With HSE06+D3, we obtain for orthorhombic ordered W0.5Mo0.5S2 in No. 51 a volume of 17 Å³/atom.